Computed values

We ran r²SCAN+rVV10 on glassy Al₂O₃-MgO-SiO₂-B₂O₃ (molar ratio 38.3:34:24.1:3.5) (remark: a learned potential made the glass; this method failed its lab check; its conductivities tend to be low) and found that its k_AF (T = 300 K) is 1.26 W/(m K) and its thermal diffusivity α at 300 K is 0.539 mm²/s.

We ran r²SCAN+rVV10 on glassy Y₂O₃-ZrO₂ (molar ratio 33.3:66.7) (remark: a learned potential made the glass; this method failed its lab check; its conductivities tend to be low) and found that its k_AF (T = 300 K) is 0.985 W/(m K) and its thermal diffusivity α at 300 K is 0.405 mm²/s.

We ran r²SCAN+rVV10 on amorphous Ge39P5Te56 (remark: a learned potential made the glass; this method failed its lab check; its conductivities tend to be low) and found that its k_AF (T = 300 K) is 0.152 W/(m K) and its thermal diffusivity α at 300 K is 0.118 mm²/s.

We ran r²SCAN+rVV10 on amorphous Sn11Te89 (remark: a learned potential made the glass; this method failed its lab check; its conductivities tend to be low) and found that its k_AF (T = 300 K) is 0.161 W/(m K) and its thermal diffusivity α at 300 K is 0.140 mm²/s.

We ran r²SCAN+rVV10 on amorphous Ge32As24Te44 (remark: a learned potential made the glass; this method failed its lab check; its conductivities tend to be low) and found that its k_AF (T = 300 K) is 0.150 W/(m K) and its thermal diffusivity α at 300 K is 0.114 mm²/s.

We ran r²SCAN+rVV10 on glassy SiO₂-MgO-Y₂O₃ (molar ratio 77.7:16:6.4) (remark: a learned potential made the glass; this method failed its lab check; its conductivities tend to be low) and found that its k_AF (T = 300 K) is 0.866 W/(m K) and its thermal diffusivity α at 300 K is 0.448 mm²/s.

When glassy SnO₂-GeO₂ (molar ratio 77:23) is calculated with r²SCAN+rVV10 (remark: a learned potential made the glass; this method failed its lab check; its conductivities tend to be low), the k_AF (T = 300 K) is 0.751 W/(m K) and the thermal diffusivity α at 300 K is 0.311 mm²/s.

When glassy HfO₂-Al₂O₃ (molar ratio 69.3:30.7) is calculated with r²SCAN+rVV10 (remark: a learned potential made the glass; this method failed its lab check; its conductivities tend to be low), the k_AF (T = 300 K) is 0.886 W/(m K) and the thermal diffusivity α at 300 K is 0.349 mm²/s.

When non-crystalline Hf16.7Zr12.4Mg4.4Sr2.9O59.8N3.8 is calculated with r²SCAN+rVV10 (remark: a learned potential made the glass; this method failed its lab check; its conductivities tend to be low), the k_AF (T = 300 K) is 0.857 W/(m K) and the thermal diffusivity α at 300 K is 0.344 mm²/s.

When glassy Te₄₀Se₃₄Ge₂₆ is calculated with r²SCAN+rVV10 (remark: a learned potential made the glass; this method failed its lab check; its conductivities tend to be low), the k_AF (T = 300 K) is 0.124 W/(m K) and the thermal diffusivity α at 300 K is 0.104 mm²/s.

When amorphous Zn61In33W6 oxide is calculated with r²SCAN+rVV10 (remark: a learned potential made the glass; this method failed its lab check; its conductivities tend to be low), the k_AF (T = 300 K) is 0.743 W/(m K) and the thermal diffusivity α at 300 K is 0.286 mm²/s.

We ran r²SCAN+rVV10 on glassy Si₀.₈₇Mg₀.₁₃O₀.₈₈N₀.₆₆ (remark: a learned potential made the glass; this method failed its lab check; its conductivities tend to be low) and found that its k_AF (T = 300 K) is 1.12 W/(m K) and its thermal diffusivity α at 300 K is 0.565 mm²/s.

We ran r²SCAN+rVV10 on glassy S₇₃Te₂₂Sb₅ (remark: a learned potential made the glass; this method failed its lab check; its conductivities tend to be low) and found that its k_AF (T = 300 K) is 0.146 W/(m K) and its thermal diffusivity α at 300 K is 0.111 mm²/s.

We ran r²SCAN+rVV10 on amorphous Si62Al38 oxynitride with 43% N (remark: a learned potential made the glass; this method failed its lab check; its conductivities tend to be low) and found that its k_AF (T = 300 K) is 1.27 W/(m K) and its thermal diffusivity α at 300 K is 0.594 mm²/s.

We ran r²SCAN+rVV10 on glassy Hf₀.₈₄Lu₀.₁₆O₀.₇₇N₀.₇₇ (remark: a learned potential made the glass; this method failed its lab check; its conductivities tend to be low) and found that its k_AF (T = 300 K) is 0.819 W/(m K) and its thermal diffusivity α at 300 K is 0.334 mm²/s.

When glassy SnO₂-Ga₂O₃-GeO₂ (molar ratio 64.4:13:22.6) is calculated with r²SCAN+rVV10 (remark: a learned potential made the glass; this method failed its lab check; its conductivities tend to be low), the k_AF (T = 300 K) is 0.765 W/(m K) and the thermal diffusivity α at 300 K is 0.317 mm²/s.